First-principles data

crystal  symmetry  case  expt.  method  remark  result
Co$_3$NiAs$_4$  No. 6  -  -  DFT-r2SCAN  -  energy above the convex hull 37 meV atom⁻¹; atomisation energy per atom 3.99 eV atom⁻¹; DOS at the Fermi level 0.37 per eV per atom; bare linear specific-heat coefficient γ$_b$ 6.96 mJ/(mol K²); crystallographic density D$_x$ 8.21 g/cc
Sr$_4$In$_5$Sn$_6$  No. 36  -  -  DFT-r2SCAN  -  energy above the convex hull 24 meV atom⁻¹; atomisation energy per atom 3.07 eV atom⁻¹; DOS at the Fermi level 0.26 per eV per atom; bare linear specific-heat coefficient γ$_b$ 9.2 mJ/(mol K²); crystallographic density D$_x$ 5.75 g/cc; energy of formation including the spin-orbit interaction -0.488 eV atom⁻¹
InF$_4$  No. 12  -  -  r2SCAN+rVV10  -  C$_V$,m at 50 K 31.5 J/(mol K); C$_V$,m at 100 K 58.5 J/(mol K); C$_V$,m at 200 K 90.5 J/(mol K); C$_V$,m at 298 K 105.0 J/(mol K); C$_V$,m at 600 K 118.5 J/(mol K); C$_V$,m at 1000 K 122.5 J/(mol K)
ThCr2Si2-type BaCu$_2$S$_2$  -  element: Ba  -  r2SCAN, harmonic, at constant volume  -  constant-volume heat capacity at 298 K (r2SCAN, harmonic approximation) 118.5 J/(mol K)
Mg$_2$Pd$_2$H  No. 64  -  -  r2SCAN, harmonic  -  ω$_{upper}$/ω$_{lower}$ of the lowest phonon gap (r2SCAN, 1 if none) 1.1; zero-point energy E$_{ZP}$ from r2SCAN phonons 58.2 meV atom⁻¹; vibrational contribution to the entropy at 298 K using the r²SCAN functional 137.5 J/(mol K)
MgNi$_2$Si$_2$  -  slab cut parallel to the (100) plane, ~11 Å thick, indexed on the ordered crystal's axes, outermost Mg replaced by In  -  PBEsol+DMFT  -  electronic specific heat coefficient 5.935 mJ/(mol K²)
ScCo$_2$Si$_2$  No. 139  -  -  DFT-r2SCAN  -  vibrational entropy at 50 K 3.5 J/(mol K); vibrational entropy at 100 K 22.0 J/(mol K); vibrational entropy at 200 K 68.5 J/(mol K); vibrational entropy at 298 K 107.5 J/(mol K); vibrational entropy at 600 K 187.0 J/(mol K); vibrational entropy at 1000 K 249.0 J/(mol K)
AgInS$_2$  No. 31  -  AgInS2 (chalcopyrite, I-42d): density 5 g/cm³ (low-temperature form)  r2SCAN+rVV10  -  energy above the convex hull 84 meV atom⁻¹; atomisation energy per atom 3.46 eV atom⁻¹; DOS at the Fermi level 0.03 per eV per atom; bare linear specific-heat coefficient γ$_b$ 0.32 mJ/(mol K²); crystallographic density D$_x$ 4.86 g/cc
Pd4PtBi2  C2/m  -  -  DFT-r2SCAN  -  energy above the convex hull 22 meV atom⁻¹; atomisation energy per atom 4.02 eV atom⁻¹; DOS at the Fermi level 0.39 per eV per atom; bare linear specific-heat coefficient γ$_b$ 6.51 mJ/(mol K²); crystallographic density D$_x$ 13.57 g/cc; energy of formation including the spin-orbit interaction -0.143 eV atom⁻¹
NaNbS$_2$  No. 194  -  -  DFT-PBEsol  -  entropy at 298.15 K 96.48 J/(mol K)
Y$_3$Au$_2$In$_4$  No. 12  -  -  DFT-r2SCAN  -  energy above the convex hull 54 meV atom⁻¹; atomisation energy per atom 3.92 eV atom⁻¹; DOS at the Fermi level 0.44 per eV per atom; bare linear specific-heat coefficient γ$_b$ 9.27 mJ/(mol K²); crystallographic density D$_x$ 8.59 g/cc; energy of formation including the spin-orbit interaction -0.737 eV atom⁻¹
CuCo$_5$  No. 189  -  -  PBEsol+DMFT  -  electronic specific heat coefficient 117.12 mJ/(mol K²)
K$_5$Hf$_2$F$_{13}$  No. 12  -  -  DFT-r2SCAN  -  C$_V$,m at 50 K 112 J/(mol K); C$_V$,m at 100 K 246 J/(mol K); C$_V$,m at 200 K 384 J/(mol K); C$_V$,m at 298 K 438 J/(mol K); C$_V$,m at 600 K 482 J/(mol K); C$_V$,m at 1000 K 492 J/(mol K)
CaSnSe2  R-3m  -  -  DFT-PBEsol  -  lowest zone-centre optic mode frequency (negative when imaginary) 67.86 cm-1; directionally averaged linear coefficient of thermal expansion (CTE) at 300 K 17.39 ×10⁻⁶ K⁻¹; in-plane (⊥ c) coefficient of linear thermal expansion at 300 K 20.11 ×10⁻⁶ K⁻¹; c-axis coefficient of thermal expansion (CTE) at 300 K 11.97 ×10⁻⁶ K⁻¹; Grüneisen coefficient at a temperature of 300 K 1.819; Cp (300 K) 99.56 J/(mol K)
Ba$_{11}$Sr$_4$  No. 136  -  -  DFT-r2SCAN  -  energy above the convex hull 46 meV atom⁻¹; atomisation energy per atom 1.95 eV atom⁻¹; DOS at the Fermi level 1.05 per eV per atom; bare linear specific-heat coefficient γ$_b$ 37.2 mJ/(mol K²); crystallographic density D$_x$ 3.15 g/cc
La$_3$Fe$_2$In$_3$  No. 12  -  -  DFT-r2SCAN  -  energy above the convex hull 198 meV atom⁻¹; atomisation energy per atom 3.84 eV atom⁻¹; DOS at the Fermi level 0.62 per eV per atom; bare linear specific-heat coefficient γ$_b$ 11.76 mJ/(mol K²); crystallographic density D$_x$ 6.99 g/cc
TiNb$_2$Se$_2$S$_4$  No. 160  -  -  r2SCAN+rVV10  -  energy above the convex hull 78 meV atom⁻¹; atomisation energy per atom 5.21 eV atom⁻¹; DOS at the Fermi level 0.33 per eV per atom; bare linear specific-heat coefficient γ$_b$ 6.93 mJ/(mol K²); crystallographic density D$_x$ 4.65 g/cc
FeCu$_2$Al$_4$  No. 69  -  -  PBEsol+DMFT  -  electronic specific heat coefficient 10.934 mJ/(mol K²)
YMgRhSi$_2$  No. 12  -  -  DFT-r2SCAN  -  energy above the convex hull 107 meV atom⁻¹; atomisation energy per atom 4.86 eV atom⁻¹; DOS at the Fermi level 0.41 per eV per atom; bare linear specific-heat coefficient γ$_b$ 4.90 mJ/(mol K²); crystallographic density D$_x$ 4.91 g/cc
Li$_4$Ag$_4$Au  No. 139  -  -  DFT-r2SCAN  -  energy above the convex hull 8 meV atom⁻¹; atomisation energy per atom 2.60 eV atom⁻¹; DOS at the Fermi level 0.20 per eV per atom; bare linear specific-heat coefficient γ$_b$ 4.32 mJ/(mol K²); crystallographic density D$_x$ 7.56 g/cc; energy of formation including the spin-orbit interaction -0.244 eV atom⁻¹
In$_2$Ga$_6$Al  No. 65  -  -  DFT-r2SCAN  -  energy above the convex hull 119 meV atom⁻¹; atomisation energy per atom 2.71 eV atom⁻¹; DOS at the Fermi level 0.39 per eV per atom; bare linear specific-heat coefficient γ$_b$ 8.19 mJ/(mol K²); crystallographic density D$_x$ 6.08 g/cc
Zr$_4$CoCu  No. 124  -  -  DFT-r2SCAN  -  energy above the convex hull 29 meV atom⁻¹; atomisation energy per atom 5.37 eV atom⁻¹; DOS at the Fermi level 0.96 per eV per atom; bare linear specific-heat coefficient γ$_b$ 13.56 mJ/(mol K²); crystallographic density D$_x$ 7.21 g/cc
Cd$_2$SiO$_4$  No. 148  -  -  harmonic phonons in HSE06 (as a correction to r2SCAN's)  relaxed again to a volume 9% larger than its try's  vibrational contribution to the entropy at T = 298 K at the HSE06 level 159.6 J/(mol K); C$_V$ (298 K, harmonic, HSE06) 127.4 J/(mol K); first phononic band gap edge ratio ω$_{top}$/ω$_{bottom}$ from HSE06 (1 when there is no gap) 1.11; maximum HSE06 phonon frequency at Γ (no NAC) 963 cm-1; largest imaginary phonon frequency (HSE06, given as negative, 0 if none) 0 cm-1; wavenumber of the lowest-lying q = 0 optical phonon at the HSE06 level (negative for an unstable mode) 37 cm-1
Mo6AlGe  Pm-3  -  -  DFT-PBEsol  -  directionally averaged linear coefficient of thermal expansion (CTE) at 300 K 5.977 ×10⁻⁶ K⁻¹; Grüneisen coefficient at a temperature of 300 K 1.735; Cp (300 K) 185.60 J/(mol K); entropy at 298.15 K 213.60 J/(mol K)